Simulation summary

compound; case; functional; remark; Schottky barrier height change for electrons relative to the clean interface [eV]
F_i at the NiSi(212)/Si(001) interface; 0.56×10¹⁴ cm⁻²; DFT-r2SCAN; "another sort of site lies lower; an idealized interface; this method failed its lab check"; 0.01